Calculated properties

PET-MAD-S 1.6 (machine-learned potential) predicts that Zn₂SnSe₃S (space group Cm) has a unit cell volume of 347.2 Å³ and a number of atoms in the cell of 14.
DFT-PBEsol predicts that IrRh₂Zn (space group I4/mmm) has a unit cell volume (Z = 2) of 108.1 Å³ and a volume per atom of 13.51 Å³.
DFT-PBEsol predicts that W₃Mo₃Rh₂ (space group P-4m2) has a unit cell volume of 120.0 Å³ and a number of formula units Z of 1.
DFT-r2SCAN predicts that HfPt₂Zn (space group P4/mmm) has a unit cell volume of 64.39 Å³ and a number of formula units Z of 1.
SOGGA11 gives CdBiO₂I (space group I4mm) a unit cell volume of 202.1 Å³ and a number of atoms in the cell of 10.
DFT-PBE predicts that Cs2SnBrClI4 (space group I4mm) has a unit cell volume of 815.2 Å³ and a number of atoms in the cell of 18.
r2SCAN+rVV10 gives KSb₃S₅ (space group P2₁/c) a unit cell volume of 950.4 Å³ and a number of atoms in the cell of 36.
DFT-PBE gives Mg₆SSe₅ (space group P3m1) a unit cell volume (12 atoms) of 314.5 Å³.